Y2MgIr4Si3 [P-4m2]
functional: r²SCAN
calculated band gap including spin-orbit coupling: 0.00 eV